Calculated properties

Tl2TiI2Br4 in I4/mmm by r2SCAN+rVV10 => mean Bader charge (Tl) 0.72 e, mean Bader charge (Ti) 1.88 e, mean Bader charge (I) -0.50 e, mean Bader charge (Br) -0.58 e
Rb$_{2}$LiTaSe$_{4}$ in Fddd, orthorhombic by r2SCAN+rVV10 => mean Bader charge (Rb) 0.83 e, mean Bader charge (Li) 0.87 e, mean Bader charge (Ta) 1.78 e, mean Bader charge (Se) -1.08 e
Fe$_{3}$PtP$_{4}$ in Pm, monoclinic by r2SCAN => mean Bader charge (Fe) 0.41 e, mean Bader charge (Pt) -0.32 e, mean Bader charge (P) -0.23 e
Cs3La2NpS6 in C2/m by r2SCAN+rVV10 => mean Bader charge (Cs) 0.79 e, mean Bader charge (La) 1.92 e, mean Bader charge (Np) 1.91 e, mean Bader charge (S) -1.35 e
Nb3SI7 in P21/c by r2SCAN+rVV10 => mean Bader charge (Nb) 1.35 e, mean Bader charge (S) -0.84 e, mean Bader charge (I) -0.46 e
Cs$_{3}$Rb$_{3}$VI$_{8}$ in R-3m, rhombohedral by r2SCAN+U+rVV10 => mean Bader charge (Cs) 0.82 e, mean Bader charge (Rb) 0.83 e, mean Bader charge (V) 1.26 e, mean Bader charge (I) -0.77 e
PtI$_{2}$Cl$_{2}$ in Cmmm, orthorhombic by r2SCAN+rVV10 => mean Bader charge (Pt) 0.43 e, mean Bader charge (I) 0.23 e, mean Bader charge (Cl) -0.44 e
ErGa$_{6}$ in P4/nbm, tetragonal by r2SCAN => mean Bader charge (Er) 1.52 e, mean Bader charge (Ga) -0.25 e
TaZn$_{8}$ in I4/mmm, tetragonal by r2SCAN => mean Bader charge (Ta) 0.74 e, mean Bader charge (Zn) -0.09 e
MgTi3Pt4 in Pmma by r2SCAN => mean Bader charge (Mg) 1.61 e, mean Bader charge (Ti) 1.47 e, mean Bader charge (Pt) -1.50 e
BaSn2S4 in Pnma by r2SCAN+rVV10 => mean Bader charge (Ba) 1.54 e, mean Bader charge (Sn) 1.37 e, mean Bader charge (S) -1.07 e
Mg$_{6}$CuSi in Amm2, orthorhombic by r2SCAN => mean Bader charge (Mg) 1.00 e, mean Bader charge (Cu) -2.93 e, mean Bader charge (Si) -3.06 e
CdBeO2 in I-42d by r2SCAN => mean Bader charge (Cd) 1.20 e, mean Bader charge (Be) 1.76 e, mean Bader charge (O) -1.48 e
YSc$_{4}$Zr in Amm2, orthorhombic by r2SCAN => mean Bader charge (Y) -0.10 e, mean Bader charge (Sc) 0.65 e, mean Bader charge (Zr) -2.14 e
CuAl$_{5}$Te$_{8}$ in P-42m, tetragonal by r2SCAN+rVV10 => mean Bader charge (Cu) 0.21 e, mean Bader charge (Al) 1.96 e, mean Bader charge (Te) -1.25 e
VW2B4 in Immm by r2SCAN => mean Bader charge (V) 1.32 e, mean Bader charge (W) 0.78 e, mean Bader charge (B) -0.72 e